DFT results

tetragonal tantalum silicide (Ta3Si2) (P4/mbm) / DFT (r2SCAN) / magnetic moment per formula unit 0.00 μB
triclinic Tl2InBSe6 (P1) / r2SCAN+rVV10 / magnetic moment 0.00 μB per formula unit
rhombohedral barium manganese oxide (Ba3Mn2O8) (R-3m) / DFT (r2SCAN) (remark: other calculations of this phase find no net moment) / net magnetic moment 4.00 μB per formula unit
tetragonal ZnCN2 (I-42d) / DFT (r2SCAN) / magnetic moment 0.00 μB/formula unit
hexagonal Ba-Pt compound BaPt (P63/mmc) / DFT (r2SCAN) / magnetic moment 0.00 μB per formula unit
orthorhombic Zr2VWCo2Si4 (C222) / r2SCAN+rVV10 (remark: another spin order may be lower) / net magnetic moment 4.80 μB/formula unit
orthorhombic indium gallium nitride (InGaN2) (Pmc21) / DFT (r2SCAN) / total magnetic moment per formula unit 0.00 μB
orthorhombic Mn-Fe-Pt-Ni compound MnFe3PtNi3 (Imm2) / DFT (r2SCAN) (remark: another spin order may be lower) / magnetic moment 15.19 μB/formula unit
orthorhombic Ta-Ni-Pt compound TaNiPt6 (Fmmm) / DFT (r2SCAN) / magnetic moment 0.00 μB/formula unit
hexagonal scandium selenide (ScSe) (P63/mmc) / DFT (r2SCAN) / total spin moment per formula unit 0.00 μB
orthorhombic rhodium silicide (Rh2Si) (Pnma) / DFT (r2SCAN) / magnetic moment 0.00 μB per formula unit
rhombohedral La4N3F (R-3m) / DFT (r2SCAN) / total magnetic moment per formula unit 0.00 μB
rhombohedral silver rhodium sulfide (AgRhS2) (R-3m) / r2SCAN+rVV10 / net moment 0.00 μB/formula unit
monoclinic calcium vanadium oxide (CaV3O8) (C2/m) / r2SCAN+U+rVV10 (remark: the magnetic order is undecided) / net moment 1.00 μB/formula unit
monoclinic sodium indium gallium oxide (Na5In2Ga3O10) (C2/m) / DFT (r2SCAN) / total magnetic moment per formula unit 0.00 μB
VRh (Pm-3m) / r2SCAN+rVV10 / magnetic moment 2.0 μB/formula unit
cubic cesium beryllium vanadium oxide (CsBeVO4) (F-43m) / r2SCAN+rVV10 / total spin moment per formula unit 0.00 μB
tetragonal Sr2MnSbO6 (I4/mmm) / DFT (r2SCAN) / total spin moment 0.00 μB per formula unit
orthorhombic LaCo2SiN (Cmcm) / DFT (PBEsol) (remark: another spin order may be lower) / magnetic moment 0.75 μB/formula unit
orthorhombic copper manganese oxide (Cu3MnO5) (C2221) / DFT (r2SCAN) / magnetic moment 0.00 μB per formula unit
half-Heusler LiCaP (F-43m) / r2SCANh / magnetic moment 0.00 μB per formula unit
hexagonal Ac-In compound AcIn5 (P6/mmm) / DFT (r2SCAN) / magnetic moment per formula unit 0.00 μB
orthorhombic copper iron vanadium oxide (CuFeVO5) (Pnma) / DFT (r2SCAN) / magnetic moment 0.00 μB per formula unit
monoclinic vanadium palladium antimonide (V3PdSb3) (C2/m) / r2SCAN+rVV10 / net moment 1.06 μB/formula unit